Simulation summary

1. Hg2TeI in Ima2: r2SCAN+rVV10 Im ε_inter at ħω = 0.5 eV 2.5, Im ε_inter at ħω = 0.75 eV 0.78, Im ε_inter at ħω = 1 eV 0.77, Im ε_inter at ħω = 1.25 eV 0.98, Im ε_inter at ħω = 1.5 eV 1.2, Im ε_inter at ħω = 2 eV 3.8
2. CoIr₇ in Fm-3m: r2SCAN (remark: metallic, and in good metals electrons carry most of the heat) Pugh's ratio B/G 1.64, longitudinal sound velocity 5.50 km/s, shear sound velocity 3.19 km/s, mean acoustic wave velocity 3.54 km/s, Debye temperature T_D 438 K, minimum lattice thermal conductivity 1.1 W m-1 K-1
3. DyCoSn in Pnma: r2SCAN mean net atomic charge of Dy from Bader analysis 1.47 e, mean net atomic charge of Co from Bader analysis -0.57 e, mean net atomic charge of Sn from Bader analysis -0.90 e
4. Ca2AgTaO6 in P21/m, (12-1) surface: r2SCAN γ_surf 1.0 J/m²
5. LuSi on a 3C-SiC(001) substrate: r2SCAN with HSE06 band edges (remark: this method failed its lab check) n-type SBH 0.53 eV, p-type SBH 1.69 eV
6. KLuCr2O8 in P-3m1: r2SCAN hole effective mass in the ab plane 3.4 m_e, effective mass of holes in the c direction 30 m_e
7. cubic Y₂O₃, Ge substituting for Y adjacent to a native O interstitial: r2SCAN metastable donor level (+/0) above E_v 1.55 eV, metastable triple acceptor level (2-/3-) above E_v 2.97 eV
8. double perovskite Ca₂MnWO₆, (10-1) facet, terminated by O over O, O and Ca: r2SCAN+U perpendicular relaxation of the outermost oxygen atoms away from the slab's central plane -0.07 Å
9. tetragonal WSi₂, (110) facet: RPBE ΔE_ads of undissociated CO₂ at the RPBE level -0.07 eV
10. Sr3Sc4O9 in R3: r2SCAN VB1–VB2 splitting 0.03 eV
11. ScZr₁₄Ta in Amm2: r2SCAN mean Bader basin volume V_Bader of Sc 13.5 Å³, mean Bader basin volume V_Bader of Zr 23.1 Å³, mean Bader basin volume V_Bader of Ta 33.1 Å³
12. β-(AlₓGa₁₋ₓ)₂O₃ (x = 0.25)/β-(AlₓIn₁₋ₓ)₂O₃ (x = 0.75) on β-Ga₂O₃(−201): a dielectric-dependent hybrid + spin-orbit coupling (remark: this method failed a lab check: barrier for holes) valence band step from β-Al₁.₅In₀.₅O₃ to β-Al₀.₅Ga₁.₅O₃ 0.066 eV
13. SmMn₆Sn₆ in P6/mmm, (21-30) facet: RPBE γ_surf 1.0 J/m²
14. SrPa₂Se₆ in P-31m: r2SCAN+rVV10 mean Bader basin volume V_Bader of Sr 20.9 Å³, mean Bader basin volume V_Bader of Pa 20.0 Å³, mean Bader basin volume V_Bader of Se 37.8 Å³
15. Cu₂InAlSe₄ in I-42m, Co substituting for Cu: r2SCAN with HSE06 band edges (remark: further charges may be stable) ZPL (h⁺ capture at q = 0) 0.95 eV, E_rel (h⁺ capture at q = 0) 0.17 eV, mean phonon energy ħω for hole capture at q = 0 22 meV, lower-bound Huang-Rhys factor for capture of a hole by the defect with charge 0 7.4, classical activation barrier to radiationless hole capture at a centre of charge 0 0.93 eV, emission peak energy for radiative hole capture in charge state 0 0.79 eV
16. SrAgSi in I-4m2: r2SCAN G 19.7 GPa, elastic modulus 52.7 GPa, Poisson ratio 0.34, crystal density 4.92 g/cm3, B 52.9 GPa, A_U 0.34